Computed values

When IrCaO<sub>4</sub> [No. 14] is calculated with HSE06, the density of states within about 0.4 eV of the Fermi energy is 0.137 states/eV per atom, the spin polarization near E<sub>F</sub> is 92.97 % and the maximum atom-resolved spin moment is 0.428 μB.
We ran r²SCAN on a Zn substitutional on Ti (Zn<sub>Ti</sub>) (12-fold site) in Ti<sub>5</sub>Te<sub>4</sub> [No. 87] (1 in 15) and found that its density of states within about 0.4 eV of the Fermi energy is 0.770 states/eV per atom.
We ran WC on ScB12 [Fm-3m] (at 3 GPa) and found that its density of states within about 0.4 eV of the Fermi energy is 0.079 states/eV per atom.
We ran HSEsol on a neutral Sr vacancy in Sr2CaPt7Si2 [C2/m] (36-atom cell) and found that its density of states within about 0.4 eV of the Fermi energy is 0.271 states/eV per atom.